{"compound": "ScMnC", "space_group": "C2/m", "method": "r2SCAN meta-GGA", "electric field gradient Vzz at Sc [×10²¹ V/m²]": 1.95, "electric field gradient asymmetry η at the scandium nucleus": 0.55, "absolute value of the nuclear quadrupole coupling constant of scandium [MHz]": 10.4, "highest Sc NQR frequency [MHz]": 2.16, "electric field gradient Vzz at Mn [×10²¹ V/m²]": -2.61, "electric field gradient asymmetry η at the manganese nucleus": 0.94}
{"compound": "copper magnesium tin telluride (Cu2MgSnTe4)", "space_group": "I-42m, no. 121", "method": "r²SCAN + spin-orbit coupling", "remark": "The undoped crystal's own electrons and holes change the coefficient by 10 μV/K or more up to 10¹⁹ per cm³ at 600 K and up to 10²⁰ at 900 K, and the second set's often at heavier doping and lower temperature too. Those values, of which some even have their sign reversed, hang on the gap, and on giving electrons and holes the same relaxation time. r2SCAN usually makes a gap too narrow. HSE06 gives these bands a gap of 0.75 eV", "intrinsic a-axis thermopower at 300 K [μV/K]": -199, "intrinsic a-axis thermopower at 600 K [μV/K]": -106, "intrinsic a-axis thermopower at 900 K [μV/K]": -62, "c-axis Seebeck coefficient αc (undoped, T = 300 K) [μV/K]": -131, "c-axis Seebeck coefficient αc (undoped, T = 600 K) [μV/K]": -13, "c-axis Seebeck coefficient αc (undoped, T = 900 K) [μV/K]": 57}
{"compound": "Al2Te2O7", "space_group": "C2/c", "method": "r2SCAN meta-GGA", "electron effective mass m* [m₀]": 1.30}
{"compound": "Ca2PoF2", "space_group": "I4/mmm, no. 139", "method": "HSE06 hybrid DFT", "calculated bandgap [eV]": 1.8}
{"compound": "intermetallic CrRu2Co", "space_group": "P4/mmm, no. 123", "system": "neutral antisite Ru on the Co sublattice (RuCo), pure-element reservoirs, 32-atom supercell", "method": "r2SCAN meta-GGA", "remark": "doubtful", "formation enthalpy [eV]": 0.0}
{"compound": "mercury protactinium chloride (HgPaCl2)", "space_group": "R-3m, no. 166", "method": "r²SCAN+rVV10", "DOS at the Fermi level (SOC included) [per eV per atom]": 0.49}
{"compound": "BaGdAgTe2Se", "space_group": "Cmcm, no. 63", "method": "r²SCAN+rVV10", "ΔEf [eV/atom]": -1.6}
{"compound": "dolomite CaMg(CO3)2", "method": "r2SCAN meta-GGA", "linear strain along a (%) per 1% increase in volume": 0.21, "percentage lattice strain Δc/c at 1% volume dilatation": 0.58}
{"compound": "intermetallic KZnIn6", "space_group": "P4/mmm, no. 123", "method": "r2SCAN meta-GGA", "wavelength at the reflectance minimum [nm]": 480, "dip reflectivity R_dip [%]": 64}
{"compound": "intermetallic CaY2Au3", "space_group": "P4/mmm, no. 123", "method": "MS-B86bl", "DOS within ~0.4 eV of EF [states/eV per atom]": 0.587}
{"compound": "intermetallic Y2Zn15Al2", "space_group": "R-3m, no. 166", "method": "r2SCAN meta-GGA", "net magnetic moment μ [Bohr magnetons per atom]": 0.0}
{"compound": "MgZnSeS", "space_group": "Pna21, no. 33", "method": "revPBE0", "mixing energy relative to MgZnS2 and MgZnSe2 in the Pna21 structure [meV atom⁻¹]": 1.087}